DFT results

r2SCAN meta-GGA run on hexagonal dinickel germanide (Ni2Ge) [P63/mmc, hexagonal], V_Ni^{×} defect, site 2c at 1/3 2/3 0.25, Ni-rich (remark: Another defect let the crystal relax to a form that is 8 meV per atom lower, so the crystal may be unstable, though in a metal so small a gain may come from the sampling of k-points) finished: E_f (unrelaxed) = 0.43 eV, net magnetic moment change Δμ = 0.0 Bohr magnetons
r2SCAN meta-GGA run on tetragonal Cu2InBS4 [I-4, tetragonal], at 300 K finished: a-axis lattice thermal conductivity of a single 100 nm grain = 2.5 W m⁻¹ K⁻¹, b-axis lattice thermal conductivity of a single 100 nm grain = 2.5 W m⁻¹ K⁻¹, κL along c in a single 100 nm grain = 2.2 W m⁻¹ K⁻¹
r²SCAN+rVV10 run on triclinic C6H4N3Cl [P-1, triclinic] finished: average electron effective mass = 6.30 mₑ
HSE06 hybrid DFT run on orthorhombic ordered Cs0.5Rb0.5LiS0.5Se0.5 [Amm2, orthorhombic] finished: formation energy = -1.11 eV atom⁻¹
r2SCAN meta-GGA run on orthorhombic chromium monoboride, (130) surface finished: electron work function = 4.99 eV; vs lab value: CrB (Cmcm): work function = 3.03 eV (298 K)
r²SCAN with HSE06 band edges run on tetragonal AgMgAsO4 [I-4, tetragonal], F_O defect finished: number of unpaired electrons (q = +1) = 0.00, number of unpaired electrons (q = 0) = 1, number of unpaired electrons (q = -1) = 0.00
HSE06 with spin-orbit coupling where it matters, averaged at 300 K, over all directions run on orthorhombic AgZnInSe3 [C2221, orthorhombic], carriers: holes finished: avg. mh* at the HSE06 level = 0.66 mₑ
r2SCAN meta-GGA run on cubic SmAu2In [Fm-3m, cubic], (110) surface, outermost layer SmAu2In, subsurface SmAu2In finished: surface energy γ = 1.02 J m⁻²
rVV10 run on HfTi4S4Se6 [P3m1], -2.4% uniaxial strain along [1-100] finished: lowest q = 0 optical phonon frequency ν_opt (minus sign if imaginary) = 14.66 cm-1
r²SCAN+rVV10 run on monoclinic TlBr4 [C2/m, monoclinic] finished: mean atoms-in-molecules (AIM) basin volume for Tl = 19.4 Å³, mean atoms-in-molecules (AIM) basin volume for Br = 36.8 Å³
r²SCAN+rVV10 with HSE06 band edges run on P-3m1 Ta2C(0001) on Fm-3m Be2C(111) (remark: this method failed a lab check: a barrier's change between two metals on one substrate) finished: n-type SBH = 1.23 eV, p-type SBH = 0.679 eV
r²SCAN+rVV10 run on Ge2SeS [Pmc21] finished: in-plane electron effective mass = 0.85 mₑ, electron density-of-states effective mass = 0.96 mₑ, conduction band effective density of states Nc at room temperature = 2.3e+19 cm⁻³, ΔE to next CB = 0.07 eV, effective mass of a hole (m*h) = 1.0 mₑ, in-plane hole effective mass = 1.2 mₑ